DFT results

Task: estimate the r²SCAN result for SnSiO<sub>4</sub> in I4<sub>1</sub>md, #109 (remark: doubtful: it includes the strain energy of another functional's geometry).
Answer: energy of mixing ΔE<sub>mix</sub> (reference states: SnO<sub>2</sub> and SiO<sub>2</sub>, both in space group P42/mnm) 138.7 meV/atom